| formula | space group | functional | n_∞ | clamped-ion dielectric permittivity ε(∞) | n(589 nm) | long-wavelength birefringence | birefringence at 589 nm | lowest photon energy with direct absorption coefficient α_dir ≥ 1 μm⁻¹ [eV] |
|---|---|---|---|---|---|---|---|---|
| monoclinic O1 Sb2 Te2 | C2/m | r²SCAN shifted to the HSE06 gap + spin-orbit coupling | 4.06 | 16.5 | 4.91 | 0.316 | 1.014 | 0.55 |